When Mn3FeAu2C2 (space group Pm) is calculated with PBEsol, the formation energy referenced to the R-3m phases of Mn2AuC and Fe2AuC is -7.382 meV/atom, the isotropic Poisson ratio (VRH) is 0.316, the isotropic aggregate VP is 5.029 km/s, the isotropic aggregate VS is 2.606 km/s and the Debye characteristic temperature from elastic data is 384.7 K.